Calculated properties

When ZnPb5S6 (P-3m1) is calculated with SevenNet-l3i5 (machine-learned potential), the lowest optical phonon at the zone centre (negative if imaginary) is -68.02 cm⁻¹.